Calculated properties

When Y₂CuIn in #225 is calculated with DFT-PBEsol (remark: doubtful: two programs disagree under PBEsol), the heat-capacity-weighted average of the mode Grüneisen parameters at 300 K is 1.881.